Simulation summary

Q: What does r²SCAN0 give for Y$_8$GaAl$_7$O$_{24}$ in P$\bar{1}$, No. 2?
A: The net magnetic moment is 0.00 μB per formula unit.

Task: estimate the r2SCAN result for LiHo$_2$Pt$_3$ in C2/m, No. 12 (remark: 4f moments left out).
Answer: net magnetic moment 0.00 μB per formula unit

Task: estimate the r²SCAN0 result for Ba$_{31}$YO$_{31}$N in P4mm, No. 99.
Answer: net magnetic moment 0.00 μB per formula unit

Task: estimate the r2SCAN result for RbZrTi$_4$NbSi$_{10}$Sb$_2$ in Imm2, No. 44.
Answer: net magnetic moment 0.00 μB per formula unit

Task: estimate the PBEsol+SOC result for NdOI in P4/nmm (remark: doubtful: the differences between the cells may be largely numerical noise or rounding; other calculations of this phase find no net moment).
Answer: net magnetic moment 2.96 μB per formula unit

Q: What does PBEsol give for NaYN in P4/nmm, No. 129?
A: The net magnetic moment is 0.00 μB per formula unit.

Q: What does r2SCAN give for MgIn$_2$GeN$_4$ in I$\bar{4}$2m, No. 121?
A: The net magnetic moment is 0.00 μB per formula unit.

Q: What does r²SCAN+rVV10 give for Pb3Fe2O4Cl2 in I4/mmm (remark: another spin order may be lower)?
A: The net magnetic moment is 7.88 μB per formula unit.

Q: What does HSE06+D3 give for Bi$_2$IrSe$_5$ in P$\bar{1}$, No. 2?
A: The net magnetic moment is 0.00 μB per formula unit.

Task: estimate the r2SCAN result for LaAl$_2$Si$_2$ in P$\bar{3}$m1, No. 164.
Answer: net magnetic moment 0.00 μB per formula unit

Q: What does PBE give for KLuO2 in P63/mmc?
A: The net magnetic moment is 0.00 μB per formula unit.

Task: estimate the r2SCAN result for TiNb in Cmmm.
Answer: net magnetic moment 1.1 μB per formula unit